DFT results

At the RPBE+D3 level, wurtzite InP in P63mc shows a unit cell volume of 104.4 Å³ and a number of formula units Z of 2. According to GGA-PBEsol, Y5ScN6 in C2/m, monoclinic has a volume of the unit cell (24 atoms) of 331.1 Å³. At the r²SCAN level, HfWB in P3m1, trigonal shows a unit cell volume (3 atoms) of 44.05 Å³. According to r²SCAN, Ho2ZrS5 in Pnma, orthorhombic has a unit cell volume of 644.2 Å³ and a number of atoms in the cell of 32. At the r²SCAN level, Na2Ba2UO2S4 in P-1, triclinic shows a unit-cell volume (Z = 1) of 257.6 Å³. According to LDA, RhAg in P3m1, trigonal has a cell volume of 58.35 Å³ and a number of atoms in the cell of 4. According to GGA-PBE, CaTaBiO6 in F-43m has a cell volume V (Z = 4) of 543.6 Å³. At the r²SCAN+U level, Ag2VO4 in P-1, triclinic shows a volume of the conventional unit cell of 192.5 Å³ and a number of formula units Z of 2. According to PET-OMAD-S (machine-learned potential), Pt3Zn3Ga2 in Pmm2, orthorhombic has a unit cell volume (8 atoms) of 115.6 Å³ and a volume per atom of 14.45 Å³. According to r²SCAN, LaAcNpN4 in I4mm, tetragonal has a unit cell volume of 235.3 Å³, a number of formula units Z of 2 and a volume per atom of 16.81 Å³. According to r²SCAN, Mg2Sn3O8 in P6_3mc, hexagonal has a conventional cell volume of 315.1 Å³, a number of formula units Z of 2 and a volume per atom of 12.12 Å³. According to r²SCAN0, PbO in P4/nmm, tetragonal has a unit cell volume of 84.60 Å³ and a number of atoms in the cell of 4. At the r²SCAN level, Y4Ga2O in I4/mmm, tetragonal shows a unit cell volume of 323.0 Å³ and a number of atoms in the cell of 14. At the r²SCAN+rVV10 level, GeSi7 in P-43m, cubic shows a volume of the conventional unit cell of 162.4 Å³ and a number of formula units Z of 1. According to HSE, BaGe(AsO4)2 in C2/m, monoclinic has a unit cell volume (24 atoms) of 340.1 Å³. According to GGA-PBE, AuZn2InSe4 in I-42m, tetragonal has a cell volume V of 414.8 Å³ and a number of formula units Z of 2.